Simulation summary

CrPd8Au2 (C2/m)
functional: r2SCAN
fractional change in magnetic moment per fractional change in volume: 1.65

ZrTiSb (I4/mmm)
functional: r2SCAN
fractional change in magnetic moment per fractional change in volume: 3.53
bulk modulus B: 118 GPa

Ce2MnN3 (Immm)
functional: r2SCAN
fractional change in magnetic moment per fractional change in volume: 1.47
bulk modulus B: 156 GPa

Ce2SiO4Se (Pbcm)
functional: r2SCAN+U
fractional change in magnetic moment per fractional change in volume: 0.06
bulk modulus B: 105 GPa

CoNi3 (I4/mmm)
functional: r2SCAN
fractional change in magnetic moment per fractional change in volume: 0.71
bulk modulus B: 219 GPa

V4MoFe3 (Pmmm)
functional: r2SCAN
fractional change in magnetic moment per fractional change in volume: 2.97
bulk modulus B: 133 GPa

Ca2Co2As2N (C2/m)
functional: r2SCAN
fractional change in magnetic moment per fractional change in volume: 1.76
bulk modulus B: 69.9 GPa

YZr5In6 (Immm)
functional: r2SCAN
fractional change in magnetic moment per fractional change in volume: 5.67
bulk modulus B: 91.0 GPa

Cu2Sb-type manganese aluminum germanide (P4/nmm)
functional: r2SCAN
fractional change in magnetic moment per fractional change in volume: 1.51
bulk modulus B: 109 GPa

VFe2Pt (P4/mmm)
functional: r2SCAN
fractional change in magnetic moment per fractional change in volume: 1.05
bulk modulus B: 181 GPa

Ba2Sr6Mg (Immm)
functional: r2SCAN
fractional change in magnetic moment per fractional change in volume: -0.05
bulk modulus B: 11.2 GPa

Cs9AlO4 (I4/mcm)
functional: r2SCAN+rVV10
fractional change in magnetic moment per fractional change in volume: -0.19
bulk modulus B: 3.8 GPa

Sc8PtCu2 (C2/m)
functional: r2SCAN
fractional change in magnetic moment per fractional change in volume: 0.24
bulk modulus B: 78.3 GPa

WCoIr2 (Cmcm)
functional: r2SCAN
fractional change in magnetic moment per fractional change in volume: 1.98
bulk modulus B: 316 GPa

Mn2Pd6Pt (C2/m)
functional: r2SCAN
fractional change in magnetic moment per fractional change in volume: 0.33
bulk modulus B: 170 GPa

FePdAl2 (P4/mmm)
functional: r2SCAN
fractional change in magnetic moment per fractional change in volume: 4.01
bulk modulus B: 146 GPa

Co2Te (Cmcm)
functional: r2SCAN+rVV10
fractional change in magnetic moment per fractional change in volume: 0.29
bulk modulus B: 37.8 GPa

BaVSe2S (Amm2)
functional: r2SCAN
fractional change in magnetic moment per fractional change in volume: 0.26
bulk modulus B: 45.4 GPa

La4Au3Zn (Pmm2)
functional: r2SCAN
fractional change in magnetic moment per fractional change in volume: -3.87
bulk modulus B: 62.0 GPa

ScZr4In5 (P4/mmm)
functional: r2SCAN
fractional change in magnetic moment per fractional change in volume: 0.93
bulk modulus B: 93.1 GPa

CePt (Cmcm)
functional: r2SCAN
fractional change in magnetic moment per fractional change in volume: 1.45
bulk modulus B: 84.4 GPa

Ti3Fe2Al3 (P-62m)
functional: r2SCAN
fractional change in magnetic moment per fractional change in volume: 3.04
bulk modulus B: 111 GPa

Sr5Ga2Ge (I4/mcm)
functional: r2SCAN
fractional change in magnetic moment per fractional change in volume: -0.26
bulk modulus B: 28.1 GPa

Sc2Co3Pt (R-3m)
functional: r2SCAN
fractional change in magnetic moment per fractional change in volume: 1.04
bulk modulus B: 149 GPa

CoFeP2O7 (P1)
functional: r2SCAN+U
fractional change in magnetic moment per fractional change in volume: 0.03
bulk modulus B: 114 GPa

MnNbSe4 (C2/m)
functional: r2SCAN+rVV10
fractional change in magnetic moment per fractional change in volume: 0.46
bulk modulus B: 31.9 GPa

ZrMnC (P-62m)
functional: r2SCAN
fractional change in magnetic moment per fractional change in volume: 1.35
bulk modulus B: 180 GPa

CaFeNiSi2 (I-4m2)
functional: r2SCAN
fractional change in magnetic moment per fractional change in volume: 2.41
bulk modulus B: 97.4 GPa

SrInIrO6 (P-31c)
functional: r2SCAN
fractional change in magnetic moment per fractional change in volume: 0.02
bulk modulus B: 75.1 GPa

CrAsTe4 (P2/m)
functional: r2SCAN+rVV10
fractional change in magnetic moment per fractional change in volume: 0.89
bulk modulus B: 42.8 GPa

Fe4Rh5Cu (P4/mmm)
functional: r2SCAN
fractional change in magnetic moment per fractional change in volume: 0.26
bulk modulus B: 213 GPa

Ti4N (Pm-3m)
functional: r2SCAN
fractional change in magnetic moment per fractional change in volume: 4.22
bulk modulus B: 164 GPa